DFT results

Formula	Space group	Case	Method	Remark	M_tot (q = +1) [Bohr magnetons]
HfO2	No. 29	hafnium-site strontium (Sr_Hf)	HSE	the host may rearrange around Sr_Hf(+1)	1